1. Cu1 Pd3 (#123): r²SCAN volume of the conventional unit cell 56.39 Å³, number of atoms in the cell 4
2. SiTe₂ (silicon ditelluride) (#140): r2SCAN+D3(BJ) unit cell volume 447.6 Å³, number of atoms in the cell 12, volume per atom 37.30 Å³
3. As1 S2 Sc3 (#12): PET-OMAD-S (machine-learned potential) volume of the unit cell 215.9 Å³, number of atoms in the cell 12, volume per atom 17.99 Å³
4. Ag1 Au3 Cs4 (#123): r²SCAN unit cell volume 640.6 Å³, number of atoms in the cell 16
5. Ag1 La5 (#123): PET-OMat-S (machine-learned potential) cell volume V (Z = 1) 203.0 Å³
6. CuZnO2 (P4/nmm): GGA-PBEsol cell volume (Z = 2) 100.6 Å³, volume per atom 12.58 Å³
7. Mo13 Nb3 (#38): r2SCAN+D3(BJ) unit cell volume (Z = 2) 505.9 Å³
8. GeC (germanium carbide) (#187): GFN1-xTB (tight binding) unit cell volume 22.66 Å³, number of atoms in the cell 2
9. Si1 Sn3 (#2): r²SCAN unit cell volume 2503 Å³, number of atoms in the cell 80, volume per atom 31.29 Å³
10. cubic tantalum carbide: GGA-PBEsol conventional cell volume 87.73 Å³, number of atoms in the cell 8
11. delta-niobium nitride: MACE-MPA-0 (machine-learned potential) cell volume V (Z = 4) 88.15 Å³
12. Al4 Au2 Pd1 (#166): SevenNet-l3i5 (machine-learned potential) volume of the conventional unit cell (hexagonal axes) 382.2 Å³, number of atoms in the cell 21
13. Ge1 Mn1 Sc1 (#189): GGA-PBEsol cell volume (Z = 3) 141.6 Å³, volume per atom 15.73 Å³
14. O4 W1 Zr1 (#13): r²SCAN unit cell volume 144.5 Å³, number of formula units Z 2, volume per atom 12.04 Å³
15. Ag4 Br1 Cl2 I1 (#82): PBEsol+D3(BJ) (remark: doubtful: it relaxed to a cell whose proportions differ from the given one's by over 8%) conventional cell volume 441.9 Å³, number of atoms in the cell 16
16. Al1 Ge1 Mn4 Sn1 (#1): r²SCAN unit cell volume (63 atoms) 1028 Å³, volume per atom 16.32 Å³
17. F6 Rh1 Zn1 (#148): r2SCAN+rVV10 unit cell volume (hexagonal axes, Z = 3) 282.8 Å³
18. NbFe9Al2 (P4/mmm): r²SCAN unit cell volume 148.3 Å³, number of atoms in the cell 12
19. Ga1 Na3 P2 (#122): r²SCAN unit-cell volume (24 atoms) 507.1 Å³, volume per atom 21.13 Å³
20. Ca2 O6 Ta1 Zr1 (#123): r²SCAN unit-cell volume (10 atoms) 133.5 Å³
21. F3 Na1 (#147): r²SCAN unit-cell volume 297.6 Å³, number of formula units Z 6
22. Ga1 Mn2 Na2 Te5 (#5): r²SCAN unit cell volume (20 atoms) 644.4 Å³
23. Al2 In2 N1 Sb3 (#156): GGA-PBEsol conventional cell volume 213.9 Å³, number of atoms in the cell 8
24. Li2TaPO6 (R3): MACE-MPA-0 (machine-learned potential) unit cell volume (hexagonal axes) 275.8 Å³, number of atoms in the cell 30